Simulation summary

In3GaO6 in Ia-3, interstitial C by a hydrogen-like model (on r2SCAN's band mass) (remark: a hydrogen-like estimate) -> E_C − E_D 0.02 eV
Ag2GeS3 in Cmc21, V on Ge's site by r2SCAN, against HSE06's band edges -> E_C − E_D 1.17 eV, acceptor level above the VBM 1.37 eV, distance of the deepest charge transition level from the closer band edge 0.46 eV, defect PL peak position 0.95 eV, defect capture barrier E_b (classical) 1.04 eV
InAl3N4 in Cm, V on In's site by r2SCAN, against HSE06's band edges -> E_C − E_D 1.07 eV, distance of the deepest charge transition level from the closer band edge 1.46 eV
Hf₂CN₄ in No. 164, point defect Pd_Hf by r2SCAN, against HSE06's band edges -> E_C − E_D 2.71 eV, acceptor level above the VBM 1.27 eV, distance of the deepest charge transition level from the closer band edge 1.27 eV, defect PL peak position 1.38 eV, defect capture barrier E_b (classical) 0.72 eV
Bi₂O₂Te in No. 139, point defect Cuᵢ by a hydrogen-like model (on r2SCAN's band mass) (remark: a hydrogen-like estimate) -> E_C − E_D 0.00 eV, distance of the deepest charge transition level from the closer band edge 0.00 eV
Mg8ZnN6 in P63/mcm, Ge on N's site by r2SCAN, against HSE06's band edges -> E_C − E_D 1.25 eV, acceptor level above the VBM 1.39 eV, distance of the deepest charge transition level from the closer band edge 0.93 eV
La₄Ba₃O₉ in No. 146, point defect Ca_La by r2SCAN, against HSE06's band edges -> E_C − E_D 3.64 eV, distance of the deepest charge transition level from the closer band edge 0.73 eV, acceptor level above the VBM 0.73 eV, defect capture barrier E_b (classical) 0.58 eV, acceptor-related emission peak energy 1.99 eV
AlNbK₄As₄ in No. 23, point defect Hᵢ by r2SCAN+rVV10, against HSE06's band edges -> E_C − E_D 0.60 eV, acceptor level above the VBM 0.71 eV, distance of the deepest charge transition level from the closer band edge 0.60 eV, ΔE_form(H_i, q = +1) at the VBM 0.94 eV
MoLaSr₂O₅N in No. 36, point defect O_N by r2SCAN, against HSE06's band edges -> E_C − E_D 1.51 eV, acceptor level above the VBM 3.70 eV, distance of the deepest charge transition level from the closer band edge 1.51 eV
SnHgCu₂Se₃S in No. 8, point defect Znᵢ by a hydrogen-like model (on r2SCAN's band mass) (remark: a hydrogen-like estimate) -> E_C − E_D 0.01 eV, distance of the deepest charge transition level from the closer band edge 0.02 eV
gamma-orthorhombic B, point defect Ag_B by r2SCAN, against HSE06's band edges -> E_C − E_D 0.43 eV, acceptor level above the VBM 1.92 eV, distance of the deepest charge transition level from the closer band edge 0.98 eV